{"compound": "a-SiNO (atomic ratio Si:N:O = 40:40:20)", "system": "Si-site Pb, avg. over sites", "method": "HSE", "remark": "this method missed its lab check in oxides; a learned potential made the glass", "unrelaxed charge transition level from E_VBM, 0 → -1 in the 0 geometry [eV]": 3.92, "vertical defect level below Ec, charge state 0 to -1 [eV]": 0.76, "unrelaxed charge transition level from E_VBM, -1 → 0 in the -1 geometry [eV]": 1.10, "vertical defect level below Ec, charge state -1 to 0 [eV]": 3.45, "unrelaxed charge transition level from E_VBM, -1 → -2 in the -1 geometry [eV]": 3.63, "vertical defect level below Ec, charge state -1 to -2 [eV]": 1.03}
{"compound": "cubic YH2(111) on a trigonal La2O2S(0001) substrate", "method": "r2SCAN+rVV10", "shortest nearest-neighbor distance across the interface [angstrom]": 2.23, "interfacial dipole energy [eV]": 0.972}